B19 WIr was studied in RPA@r2SCAN, where its formation energy equals -0.31 eV/atom.